Crystal & Symmetry & Method & Result \\
\hline
ZnCd2Al3Bi3Te3 & Cm & GGA-PBEsol & unit-cell volume 765.2 Å³; number of formula units Z 2; volume per atom 31.88 Å³ \\
Al$_2$GaN$_3$ & Cmc2$_1$ & HSE & unit cell volume (24 atoms) 256.8 Å³ \\
Li4Mg2GaAl & Cmm2 & r²SCAN & cell volume (32 atoms) 558.4 Å³ \\
KCl2 & I4/mmm & HSE & conventional cell volume (12 atoms) 424.9 Å³ \\
MoTiNb$_2$Ta$_2$N$_6$ & P-6 & DFT-LDA & conventional cell volume 129.3 Å³; number of atoms in the cell 12 \\
AgLi$_2$NaI$_4$ & Aem2 & GGA-PBEsol & cell volume V (32 atoms) 1114 Å³ \\
PbH$_4$ & C2/c & rev-vdW-DF2 & cell volume (Z = 4) 315.1 Å³ \\
MgGa2SeSTe2 & P1 & r²SCAN & volume of the conventional unit cell 197.5 Å³; number of atoms in the cell 7; volume per atom 28.21 Å³ \\
C$_5$H$_5$NTe$_3$ & P-1 & r2SCAN+D3(BJ) & cell volume 415.6 Å³; number of atoms in the cell 28 \\
Hf3Ti5N8 & P4/mmm & GGA-PBE & unit cell volume 168.0 Å³; number of formula units Z 1; volume per atom 10.50 Å³ \\
Co$_8$Li$_8$C$_{32}$O$_{31}$Se & R3m & r²SCAN & unit-cell volume (hexagonal axes) 4145 Å³; number of atoms in the cell 240 \\
AgCdAsS3 & P4322 & r²SCAN & unit cell volume 1014 Å³; number of formula units Z 8 \\
GaAlP$_2$ & P-4m2 & PET-OMat-S (machine-learned potential) & volume of the conventional unit cell 83.52 Å³; number of formula units Z 1 \\
CdI2-type magnesium diiodide & - & HSE & volume of the unit cell (Z = 1) 116.1 Å³ \\
InCuBr$_4$ & I-4 & r²SCAN & unit cell volume 380.0 Å³; number of atoms in the cell 12 \\
NiZr$_3$O & Cmcm & GGA-PBEsol & cell volume 312.2 Å³; number of formula units Z 4 \\